Calculated properties

With rSCAN, we obtain for CsMg2Cd2As3 [P-4m2] a mean electron mass of 0.13 electron masses.
Calculations on KRb5Cu2Br4 [C2/m] (on the lattice of KRb5Au2Br4) with HSE06 yield a mean electron mass of 0.68 electron masses.
With r2SCAN+rVV10, we obtain for zirconium disulfide [P63/mmc] a mean electron mass of 0.59 electron masses.
Calculations on C18H8N4O2 [C2/m] (+2% uniaxial strain along [100], other dimensions held) with HSE06+D3(BJ) (remark: doubtful) yield a mean electron mass of 1.39 electron masses.
With r2SCAN+rVV10, we obtain for Y3Ag4AlS8 [C2/m] a mean electron mass of 0.45 electron masses.
Calculations on BiInWO6 [P-31c] with r²SCAN yield a mean electron mass of 0.62 electron masses.
With r2SCAN+U, we obtain for BaCdNiF6 [P-31c] a mean electron mass of 0.58 electron masses.
Calculations on AgRuF6 [R-3] with r²SCAN yield a mean electron mass of 6.50 electron masses.
Calculations on C2H3CuN4 [P21/c] with r2SCAN+rVV10 yield a mean electron mass of 3.30 electron masses.
With r²SCAN, we obtain for M-yttrium tantalate a mean electron mass of 1.50 electron masses.
Calculations on AgAuBr2Cl2 [P-1] with HSE06+D3(BJ) yield a mean electron mass of 0.85 electron masses.
With r2SCAN+U, we obtain for AgVF5 [C2/c] a mean electron mass of 15.00 electron masses.
Calculations on CaSnTi2O6 [P4mm] with r2SCAN+rVV10 (remark: doubtful) yield a mean electron mass of 0.90 electron masses.
With r²SCAN, we obtain for Cs2MgH4 [I4/mmm] a mean electron mass of 0.46 electron masses.
With r2SCAN+U, we obtain for Mg2ZnNiO4 [P2/m] a mean electron mass of 0.33 electron masses.
With r2SCAN+rVV10, we obtain for RaPa2S6 [P-31m] a mean electron mass of 7.80 electron masses.
Calculations on Li2Ba3Cd2As4 [P-3m1] with r2SCAN+rVV10 yield a mean electron mass of 0.17 electron masses.
Calculations on CoGaWO6 [P42nm] with r2SCAN+U yield a mean electron mass of 1.30 electron masses.
Calculations on (H3O)Br·2H2O [P1] with r2SCAN+rVV10 yield a mean electron mass of 0.43 electron masses.
Calculations on TlMnCrS3 [P21/m] with r²SCAN yield a mean electron mass of 1.20 electron masses.
With PBEsol+D3(BJ), we obtain for Si2Te2I [P-1] a mean electron mass of 0.78 electron masses.
Calculations on LiNb13O33 [C2/m] (strained +0.75% in shear between [100] and [010]) with HISS (remark: doubtful: the cells may differ in a second way, such as a distortion that only some of them made, so their differences needn't come from the stated change) yield a mean electron mass of 0.86 electron masses.
With GGA-PBEsol, we obtain for ScAlWO6 [P-31c] (remark: doubtful) a mean electron mass of 1.10 electron masses.
With r²SCAN, we obtain for zinc tantalate [C2/m] a mean electron mass of 2.10 electron masses.
Calculations on C20H28N2O4 [P-1] with r2SCAN+rVV10 yield a mean electron mass of 2.30 electron masses.
With r2SCAN+rVV10, we obtain for SrMnF6 [R-3m] (remark: doubtful) a mean electron mass of 2.16 electron masses.
Calculations on ZnInSnCl5 [C2/c] with r2SCAN+rVV10 yield a mean electron mass of 1.60 electron masses.
Calculations on Pb2MgSnTe4 [R3m] with HSE06 yield a mean electron mass of 0.15 electron masses.
Calculations on CTe2 [Pbcn] with r2SCAN+D3(BJ) (remark: doubtful) yield a mean electron mass of 0.70 electron masses.
Calculations on Rb2SbOF5 [I4mm] with r²SCAN yield a mean electron mass of 0.78 electron masses.
Calculations on C9H9NO4 [P-1] with r2SCAN+rVV10 yield a mean electron mass of 41.00 electron masses.
With vdW-DF2, we obtain for CuNCO [Cmcm] (remark: doubtful: it relaxed to a cell whose proportions differ from the given one's by over 8%) a mean electron mass of 0.67 electron masses.